Computed values

Within r2SCAN+U, Li₂PbCuF₈ (Cmmm) is found to have an energy above hull (E_hull) of 49 meV per atom, a crystallographic density D_x of 5.13 g/cc and a ΔE_f with SOC of -2.384 eV atom⁻¹.
Within r2SCAN+U, Fe₂V₃O₈ (Cmc2₁) is found to have an energy above hull (E_hull) of 20 meV per atom and a crystallographic density D_x of 4.74 g/cc.
Within r2SCAN+U, In₃NpCl₆ (P2₁/c) is found to have an energy above hull (E_hull) of 45 meV per atom and a crystallographic density D_x of 4.05 g/cc.
Ba₃ThS₇ (Imm2) was studied in r2SCAN+rVV10, where its energy above hull (E_hull) equals 0.0 meV per atom, its cohesive energy of the solid equals 5.19 eV atom⁻¹, its crystallographic density D_x equals 4.65 g/cc and its ΔE_f with SOC equals -2.043 eV atom⁻¹.
Within r2SCAN+rVV10, Ca₂GeI₆ (P3̄1m) is found to have an energy above hull (E_hull) of 4 meV per atom, a cohesive energy of the solid of 3.24 eV atom⁻¹, a crystallographic density D_x of 4.35 g/cc and a ΔE_f with SOC of -1.313 eV atom⁻¹.
GeB₂O₃F₂ (P31m) was studied in r2SCAN+rVV10, where its energy above hull (E_hull) equals 0.0 meV per atom, its cohesive energy of the solid equals 5.84 eV atom⁻¹ and its crystallographic density D_x equals 3.89 g/cc.
CuPdRhS4 (Imma) was studied in r2SCAN, where its energy above hull (E_hull) equals 0.0 meV per atom, its cohesive energy of the solid equals 4.09 eV atom⁻¹ and its crystallographic density D_x equals 5.53 g/cc.
Within r2SCAN+rVV10, C17H15BrN2O3 (P-1) is found to have an energy above hull (E_hull) of 284 meV per atom, a cohesive energy of the solid of 5.01 eV atom⁻¹ and a crystallographic density D_x of 1.61 g/cc.
K₂Tl₄O₇ (P3̄1m) was studied in r2SCAN, where its energy above hull (E_hull) equals 64 meV per atom, its cohesive energy of the solid equals 3.27 eV atom⁻¹, its crystallographic density D_x equals 7.67 g/cc and its ΔE_f with SOC equals -0.941 eV atom⁻¹.
magnesium metavanadate (C2/m) was studied in r2SCAN, where its energy above hull (E_hull) equals 19 meV per atom, its cohesive energy of the solid equals 5.78 eV atom⁻¹ and its crystallographic density D_x equals 3.17 g/cc.
Within r2SCAN+U, Cs₂TlWF₆ (Fm3̄m) is found to have an energy above hull (E_hull) of 29 meV per atom and a crystallographic density D_x of 6.07 g/cc.
CsClO₂ (Cmcm) was studied in r2SCAN, where its energy above hull (E_hull) equals 358 meV per atom, its cohesive energy of the solid equals 2.70 eV atom⁻¹ and its crystallographic density D_x equals 3.60 g/cc.